DFT results

At the PBEsol level, the (100) Ag<sub>3</sub>Cu surface [#129] (film 8.5 angstroms in thickness) shows a work function φ of 4.43 eV. At the vdW-DF3-opt2 level, the (10-10) Cu<sub>5</sub>Al surface [#189] (film 15.3 angstroms in thickness) shows a work function φ of 4.71 eV. According to BEEF-vdW, the (100) surface of RuCo4Ni2 [I4mm] (3.8 Å film) has a work function φ of 4.62 eV. At the LDA level, the (010) MgZrNi<sub>2</sub> surface [#38] (film 6.7 angstroms in thickness) shows a work function φ of 3.92 eV. At the r2SCAN+rVV10 level, the (110) Zr<sub>4</sub>AuIn<sub>3</sub> surface [#123] shows a work function φ of 3.97 eV. According to HSE06, the (110) MnAuAg surface [#107] (film 4.7 angstroms in thickness) has a work function φ of 4.25 eV. According to r2SCAN, the (10-11) Ca<sub>3</sub>Y<sub>3</sub>ScS<sub>8</sub> surface [#166] (outermost layer a half-occupied layer of CaY<sub>2</sub>, subsurface 4 S) has a work function φ of 2.67 eV. At the r2SCAN level, the (112) GdCoAl<sub>4</sub> surface [#63] shows a work function φ of 4.14 eV. At the HSE06 level, the (100) TiAl<sub>3</sub>N<sub>4</sub> surface [#139] (film 6.2 angstroms in thickness) shows a work function φ of 1.84 eV. At the RPBE level, the (31-2) SrPd<sub>3</sub>P<sub>2</sub> surface [#12] shows a work function φ of 3.65 eV. At the r2SCAN level, the (010) Mn<sub>2</sub>Al<sub>13</sub> surface [#2] (outermost layer Al, subsurface MnAl<sub>2</sub>) shows a work function φ of 4.19 eV. According to PBEsol, the (010) PbSn<sub>5</sub>Te<sub>6</sub> surface [#12] (film 20.1 angstroms in thickness) has a work function φ of 4.39 eV. According to r2SCAN, the (110) Pd<sub>4</sub>Ag surface [#71] (film 9.0 angstroms in thickness) has a work function φ of 5.11 eV. According to r2SCAN, the (100) CuAu-type MgIn surface (outermost layer Mg, subsurface In) has a work function φ of 3.57 eV. According to r2SCAN, the (101) CaLaMgZn surface [#99] (outermost layer Mg, subsurface Ca) has a work function φ of 3.30 eV. At the r2SCAN level, the (301) Ni<sub>8</sub>Pt surface [#139] shows a work function φ of 4.91 eV.